Simulation summary

orthorhombic SnNi₄La in Cmmm
functional: DFT-r2SCAN
plasma frequency: 4.18 eV
rms Fermi velocity: 3.61 ×10⁵ m/s
resistivity times mean free path: 10.9 ×10⁻¹⁶ Ω m²
lowest plasma frequency: 3.69 eV
highest plasma frequency: 4.85 eV
resistivity times mean free path along best axis: 8.54 ×10⁻¹⁶ Ω m²

cubic TlCe₃ in Pm-3m
functional: DFT-r2SCAN
plasma frequency: 1.57 eV
rms Fermi velocity: 1.12 ×10⁵ m/s
resistivity times mean free path: 31.9 ×10⁻¹⁶ Ω m²
spin polarisation of current: -37 %

orthorhombic Ni₄FeY in Cmmm
functional: DFT-r2SCAN
plasma frequency: 4.19 eV
rms Fermi velocity: 4.33 ×10⁵ m/s
resistivity times mean free path: 13.9 ×10⁻¹⁶ Ω m²
lowest plasma frequency: 4.17 eV
highest plasma frequency: 4.23 eV
resistivity times mean free path along best axis: 13.6 ×10⁻¹⁶ Ω m²

tetragonal InRh₃Y₄ in P4/mmm
functional: DFT-r2SCAN
plasma frequency: 5.17 eV
rms Fermi velocity: 6.30 ×10⁵ m/s
resistivity times mean free path: 12.0 ×10⁻¹⁶ Ω m²
lowest plasma frequency: 5.06 eV
highest plasma frequency: 5.23 eV
resistivity times mean free path along best axis: 11.8 ×10⁻¹⁶ Ω m²

ScCo2Sn2 in Pmmn
functional: DFT-r2SCAN
plasma frequency: 1.92 eV
rms Fermi velocity: 2.02 ×10⁵ m/s
resistivity times mean free path: 31.8 ×10⁻¹⁶ Ω m²
lowest plasma frequency: 1.55 eV
highest plasma frequency: 2.27 eV
resistivity times mean free path along best axis: 24.6 ×10⁻¹⁶ Ω m²

hexagonal SnNbTiN in P-6m2
functional: DFT-r2SCAN
plasma frequency: 5.12 eV
rms Fermi velocity: 5.93 ×10⁵ m/s
resistivity times mean free path: 11.9 ×10⁻¹⁶ Ω m²
lowest plasma frequency: 3.40 eV
highest plasma frequency: 5.79 eV
resistivity times mean free path along best axis: 9.27 ×10⁻¹⁶ Ω m²

tetragonal Ga₄Cu₃CoY₂ in P-4m2
functional: DFT-r2SCAN
plasma frequency: 3.39 eV
rms Fermi velocity: 4.32 ×10⁵ m/s
resistivity times mean free path: 19.5 ×10⁻¹⁶ Ω m²
lowest plasma frequency: 2.78 eV
highest plasma frequency: 3.65 eV
resistivity times mean free path along best axis: 16.8 ×10⁻¹⁶ Ω m²

monoclinic Pt₂La₅O₁₂ in C2/m
functional: DFT-r2SCAN
plasma frequency: 0.72 eV
rms Fermi velocity: 0.97 ×10⁵ m/s
resistivity times mean free path: 97.9 ×10⁻¹⁶ Ω m²
lowest plasma frequency: 0.24 eV
highest plasma frequency: 1.10 eV
resistivity times mean free path along best axis: 43.4 ×10⁻¹⁶ Ω m²

hexagonal NiZrAs in P6₃/mmc
functional: DFT-r2SCAN
plasma frequency: 3.80 eV
rms Fermi velocity: 3.39 ×10⁵ m/s
resistivity times mean free path: 13.3 ×10⁻¹⁶ Ω m²
lowest plasma frequency: 3.48 eV
highest plasma frequency: 4.37 eV
resistivity times mean free path along best axis: 11.2 ×10⁻¹⁶ Ω m²

V4C2AsS in P-6m2
functional: DFT-r2SCAN
plasma frequency: 3.88 eV
rms Fermi velocity: 3.46 ×10⁵ m/s
resistivity times mean free path: 12.1 ×10⁻¹⁶ Ω m²
lowest plasma frequency: 3.57 eV
highest plasma frequency: 4.03 eV
resistivity times mean free path along best axis: 10.9 ×10⁻¹⁶ Ω m²

orthorhombic Ga₅Zn₆Mg₃ in Pmmn
functional: DFT-r2SCAN
plasma frequency: 4.89 eV
rms Fermi velocity: 8.65 ×10⁵ m/s
resistivity times mean free path: 19.1 ×10⁻¹⁶ Ω m²
lowest plasma frequency: 4.22 eV
highest plasma frequency: 5.98 eV
resistivity times mean free path along best axis: 13.6 ×10⁻¹⁶ Ω m²

rhombohedral PtSr₃KO₆ in R-3c
functional: DFT-r2SCAN
plasma frequency: 0.89 eV
rms Fermi velocity: 1.15 ×10⁵ m/s
resistivity times mean free path: 76.2 ×10⁻¹⁶ Ω m²
lowest plasma frequency: 0.79 eV
highest plasma frequency: 0.93 eV
resistivity times mean free path along best axis: 68.6 ×10⁻¹⁶ Ω m²